BaIrZn₃ (No. 107) / PET-OMAD-S (machine-learned potential) (remark: doubtful: it relaxed to a cell whose proportions differ from the given one's by over 8%) / lowest optical phonon at the zone centre (negative if imaginary) 61.25 cm⁻¹
AgAl₂Ba (No. 63) / DFT-r2SCAN / elastic constant (C11) 106 GPa / elastic constant (C12) 22.7 GPa / elastic constant (C13) 33.4 GPa / elastic constant (C22) 70.2 GPa / elastic constant (C23) 24.9 GPa / elastic constant (C33) 80.5 GPa
K2PaNpN4 (P2/m) / DFT-r2SCAN / mean Bader basin volume (K) 19.9 Å³ / mean Bader basin volume (Pa) 17.7 Å³ / mean Bader basin volume (Np) 17.2 Å³ / mean Bader basin volume (N) 16.5 Å³
As₃Sc₄Te (No. 194) / DFT-r2SCAN / nearest neighbours (Sc–As) 2.67 Å / nearest neighbours (Sc–Te) 2.98 Å
C₇H₇BBr₂O₄ (No. 2) / r2SCAN+rVV10 / mean electron mass 3.00 electron masses
Li₂SiTe₃ (No. 9) / SevenNet-l3i5 (machine-learned potential) / lowest optical phonon at the zone centre (negative if imaginary) 33.33 cm⁻¹
Cl₆InSnY (No. 149) / r2SCAN+rVV10 / volume 31.7 Å³ per atom
HgIn2Te3Se (P212121), no spin / r2SCAN+rVV10 / energy of formation -0.40 eV per atom